{"formula": "Hf₃ZrN", "sg": "Cm", "case": "isolated Cu impurity", "xc": "r²SCAN", "solution energy of Cu relative to its pure element [eV]": 1.33, "solution enthalpy ΔH_sol of Cu at the solid solubility limit [eV]": 1.91, "Cu impurity relaxation volume Ω_rel [Å³]": -8.3, "ΔH_sol(saturation) − ΔH_sol(elemental reference) [eV]": 0.57}
{"formula": "ReOs", "sg": "Pmma", "case": "isolated Cu impurity", "xc": "r²SCAN", "solution energy of Cu relative to its pure element [eV]": 0.88, "solution enthalpy ΔH_sol of Cu at the solid solubility limit [eV]": 0.88, "Cu impurity relaxation volume Ω_rel [Å³]": -1.8, "ΔH_sol(saturation) − ΔH_sol(elemental reference) [eV]": 0.00}